Simulation summary

Crystal, Symmetry, Theory, Result
monoclinic AuRu(CN)₃, C2/m, DFT (r2SCAN), unit cell volume (Z = 4) 483.8 Å³
monoclinic In₃AlAs₄, Cm, DFT (PBEsol), cell volume 426.4 Å³; number of atoms in the cell 16